Computed values

crystal, space group, method, remark, result
Ga3AlAsP3, Pm, r²SCAN+SOC, -, volume of the unit cell (8 atoms) 167.4 Å³
trigonal TiWN, No. 156, PET-OMat-S (machine-learned potential), -, cell volume V 36.78 Å³; number of atoms in the cell 3; volume per atom 12.26 Å³
rock-salt rubidium hydride, -, PBEsol, -, cell volume V (Z = 4) 208.2 Å³
B2 MnNi, No. 221, r2SCAN, -, unit cell volume (2 atoms) 24.91 Å³; volume per atom 12.45 Å³
trigonal ordered CdS0.5Se0.5, No. 156, MACE-MPA-0 (machine-learned potential), -, unit cell volume (4 atoms) 113.0 Å³
monoclinic W2Mo2SSe7, No. 8, PBE+D3(BJ), -, volume of the unit cell 467.9 Å³; number of atoms in the cell 24; volume per atom 19.50 Å³
rhombohedral Nb3W3Al2, No. 155, r2SCAN, -, "unit cell volume (hexagonal axes, Z = 3) 391.6 Å³; volume per atom 16.32 Å³"
orthorhombic NaLi2N3, No. 47, r2SCAN, -, unit cell volume (12 atoms) 130.8 Å³
orthorhombic Cs2K2ZrSe4, No. 21, optB88-vdW, -, volume of the conventional unit cell 810.0 Å³; number of formula units Z 2
rhombohedral nickel stannate, No. 161, HSE06, not the ground state, "unit cell volume (hexagonal axes, Z = 6) 329.0 Å³"
rhombohedral SnPb3S8, No. 148, r²SCAN+rVV10, -, unit-cell volume (hexagonal axes) 963.3 Å³; number of atoms in the cell 36
titanium nitride, -, revTPSS, -, volume of the conventional unit cell 76.19 Å³; number of atoms in the cell 8; volume per atom 9.524 Å³
hexagonal CaMg9Fe2, No. 191, MACE-MPA-0 (machine-learned potential), -, volume of the unit cell (Z = 1) 258.3 Å³
orthorhombic Al6Ge, No. 21, r2SCAN, -, unit cell volume (Z = 22) 2630 Å³
triclinic Ag4Zn2SnSiO8, No. 1, SevenNet-0 (machine-learned potential), -, unit cell volume 232.6 Å³; number of formula units Z 1; volume per atom 14.54 Å³
CaLaGe, P63/mmc, r²SCAN+rVV10, -, conventional cell volume (6 atoms) 163.3 Å³
Cs4MgCdSn2, C2/m, r2SCAN, -, volume of the unit cell 756.2 Å³; number of atoms in the cell 16
VFe2Be, Fm-3m, r2SCAN, -, volume of the unit cell 163.4 Å³; number of atoms in the cell 16
Gd3Ni6Si2, Im-3m, r2SCAN, -, unit cell volume 672.8 Å³; number of formula units Z 4
tetragonal Ta4PtP, No. 124, r2SCAN, -, volume of the conventional unit cell (12 atoms) 197.4 Å³
rock-salt SrSe, Fm-3m, PBE+D3, -, conventional cell volume (8 atoms) 245.3 Å³; volume per atom 30.67 Å³
trigonal SnSi2CGe2, No. 156, r2SCAN, -, unit cell volume 118.1 Å³; number of formula units Z 1
cubic In2Ga2PAs3, No. 216, HSE06, -, unit-cell volume 1600 Å³; number of atoms in the cell 64; volume per atom 24.99 Å³
rhombohedral CsAgF6, No. 148, r²SCAN+rVV10, -, unit cell volume (hexagonal axes) 397.4 Å³; number of atoms in the cell 24; volume per atom 16.56 Å³